α-NiS in P6₃/mmc, No. 194 by r²SCAN+D3 (remark: D3 may have made this false; in its own antiferromagnetic order) -> net magnetic moment 0.00 μB per formula unit
LuMn₆Ge₆ in P6/mmm, No. 191 by DFT (PBE) -> net magnetic moment 0.00 μB per formula unit
Pr₇TiNi₈Bi₈ in F4̄3m, No. 216 by r2SCAN meta-GGA (remark: 4f moments left out) -> net magnetic moment 0.00 μB per formula unit
CrNbTe4 in Cmmm by DFT (PBE) (remark: another spin order may be lower) -> net magnetic moment 2.64 μB per formula unit
rooseveltite (BiAsO₄) by r2SCAN meta-GGA -> net magnetic moment 0.00 μB per formula unit
Te2S5 in P2/c by r²SCAN+rVV10 -> net magnetic moment 0.00 μB per formula unit
Rb₂Ag₂PdTe₃ in P2₁/m, No. 11 by r²SCAN+rVV10 -> net magnetic moment 0.00 μB per formula unit
Ba₄Sn₃O₁₀ in Cmce, No. 64 by r2SCAN meta-GGA -> net magnetic moment 0.00 μB per formula unit